Ca4TeSe3 (P2/c) was studied in r²SCAN and r²SCAN+rVV10, where its high-frequency dielectric constant equals 5.35, its ionic part of the relative permittivity equals 5.94, its optical refractive index equals 2.31, its birefringence Δn equals 0.003, its below-bandgap Fresnel reflectance equals 0.157 and its electronic part of the polarisability (α_el) equals 30.9 Å³ per formula unit.

YMgAl2 (P4/mmm) was studied in DFT-r2SCAN, where its Y-4d N(E_F) per eV per Y atom equals 0.53 and its Al-3p N(E_F) per eV per Al atom equals 0.23.

Within PBE0, N on O's site next to a vacancy of Mg in MgO (Fm-3m) (remark: N_O–v_Mg(+3) can rearrange into a lower defect; N_O–v_Mg can rearrange into a lower defect) is found to have a trap level E_t − E_v (+3/+1) of 1.38 eV.

Hf2CoIrNi2Si6 (R3m) (SL with (m, n) = (1, 1)) was studied in DFT-r2SCAN, where its E_f equals -0.55 eV per atom.

La2Mg4CoPt (Amm2) was studied in DFT-r2SCAN, where its La-5d N(E_F) per eV per La atom equals 0.93, its La-4f N(E_F) per eV per La atom equals 0.11, its Co-3d N(E_F) per eV per Co atom equals 0.47 and its Pt-5d N(E_F) per eV per Pt atom equals 0.12.

Within DD-RSH-CAM, Li incorporated on the Zn sublattice in LaZnPO (P4/nmm) is found to have a trap level E_t − E_v (0/-1) of 0.02 eV and a trap depth E_c − E_t (0/-1) of 1.72 eV.

Within DFT-r2SCAN, La5Pd2O12 (C2/m) is found to have an average Bader volume of La of 18.9 Å^3, an average Bader volume of Pd of 10.9 Å^3 and an average Bader volume of O of 14.6 Å^3.

Y8Ge3Te3Se (R-3m) was studied in r²SCAN+rVV10, where its incompressibility equals 65 GPa.

FeCu6Zn3 (P2_1/m) was studied in DFT-r2SCAN, where its closest Cu–Cu contact distance equals 2.53 Å, its distance between the nearest iron and zinc atoms equals 2.53 Å and its distance between the nearest copper and zinc atoms equals 2.55 Å.

Within DFT-r2SCAN, Ta2GaSb3 (P-4m2) is found to have a Fermi-level density of states of 0.30 per eV per atom.

PbCd5Te6 (R3) was studied in AM05, where its E_f equals -0.35 eV per atom.

Ca2PtAu (Amm2) was studied in DFT-r2SCAN, where its density of states at the Fermi energy including spin-orbit interaction equals 0.36 per eV per atom.

Within DFT-r2SCAN, RbK2MnH6 (Fm-3m) is found to have an electron band mass of 1.50 m_0.

Within r²SCAN0, HfB2O5 (P21/c) is found to have a calculated energy gap of 7.44 eV.

Within r²SCAN with HSE06 band edges, Cl incorporated on the O sublattice in monoclinic yttrium niobate (at (0.16, 0.29, 0.66), Wyckoff 8f) (remark: further charges may be stable) is found to have a FWHM at room temperature of the luminescence from hole capture by a centre of charge 0 of 0.64 eV.

Within HSE06 + spin-orbit coupling, holes in tetragonal BaC2 (I4/mmm) is found to have a Seebeck coefficient α for a doping density of 1e+18/cm³ at 900 K of 868 uV/K, a Seebeck coefficient α for a doping density of 1e+19/cm³ at 900 K of 670 uV/K, a Seebeck coefficient α for a doping density of 1e+20/cm³ at 900 K of 471 uV/K and a Seebeck coefficient α for a doping density of 1e+21/cm³ at 900 K of 270 uV/K.

Within r²SCAN+rVV10, ordered FrI0.5Br0.5 (R-3m) is found to have an electron band mass of 0.33 m_0.

monoclinic MoO2(010) on a rhombohedral Al2O3(0001) substrate was studied in r²SCAN+rVV10, where its minimum distance across the interface d_min equals 1.86 Å and its interface dipole potential step ΔV equals 0.174 eV.

Within DFT-r2SCAN, Y3Cu4Si2 (P-62m) is found to have a volume-normalised absorption cross-section of a small spherical particle in water over 400–700 nm of 15 μm²/μm³ and a volume-normalised absorption cross-section of a small spherical particle in water over 700–1350 nm of 6.6 μm²/μm³.

An O-site vacancy in Ba5Bi2O10 (Cc) (Wyckoff 4a, (x, y, z) = (0.45, 0.42, 0.37), μ_i fixed by the compound's decomposition products) was studied in r²SCAN with HSE06 band edges, where its formation energy (charge +2, Fermi level at VBM) equals -2.72 eV.

Within r²SCAN+rVV10, La6Sb3P2Se (C2/m) is found to have an average QTAIM charge of La of 1.63 e, an average QTAIM charge of Sb of -1.60 e, an average QTAIM charge of P of -1.79 e and an average QTAIM charge of Se of -1.40 e.

PuSn2 (P6/mmm) was studied in DFT-PBEsol, where its net magnetization equals 1.94 Bohr magnetons per atom.

Within DFT-r2SCAN, Ba4Ag (P4/nbm) is found to have a plasma energy ħω_p of 1.64 eV, a square root of the mean-square Fermi velocity of 2.19 ×10⁵ m/s, a figure of merit ρ_0λ of 43.9 ×10⁻¹⁶ Ω m², a min. plasma freq. of 1.48 eV, a max. plasma freq. of 1.71 eV and a resistivity–mean free path product along the best axis of 42.1 ×10⁻¹⁶ Ω m².

Within DFT-r2SCAN, K3NdSm2O6 (C2/m) is found to have an energy separation between the two highest valence bands of 0.00 eV.

CaPbSn2O6 (P4/mmm) was studied in DFT-PBEsol, where its E_f equals -1.83 eV per atom.

Within DFT-r2SCAN, a two-dimensional crystal of HfTiVSe6 (Cm) (N = 2 layers) is found to have a net magnetization of 0.14 Bohr magnetons per atom.

Within DFT-r2SCAN, Am2Pd2Zn (Immm) is found to have a calculated energy gap of 0.00 eV.

Within DFT-PBEsol, ordered Mn2In0.5Al0.5 (Cmmm) is found to have a frequency of the lowest Γ-point optical mode (negative values denote imaginary frequencies) of 159.9 cm-1.

Within MS2, D022 TaPd3 (I4/mmm) is found to have an a of 3.876 Å and a lattice constant c of 7.954 Å. Experimentally, it has a = 3.88, c = 7.978 Å (D022).

Within DFT-r2SCAN, Ti2TaPb (P4/mmm) is found to have an interband contribution to ε_2 at 0.5 eV of 26, an interband contribution to ε_2 at 0.75 eV of 29, an interband contribution to ε_2 at 1 eV of 32, an interband contribution to ε_2 at 1.25 eV of 31, an interband contribution to ε_2 at 1.5 eV of 28 and an interband contribution to ε_2 at 2 eV of 19.

Within DFT-HSE06, Ga4AsSb3 (P-4m2) is found to have a calculated max. energy gap near E_F of 0.684 eV and a calculated energy separation between the highest filled and lowest empty states of 0.684 eV. In the lab, GaAs0.25Sb0.75 (alloy, F-43m) shows a band gap of 0.68 eV (polycrystal, 300 K, optical).

Within DFT-HSE06, CuScSnTe2Se (Cmcm) is found to have a calculated energy gap of 1.29 eV.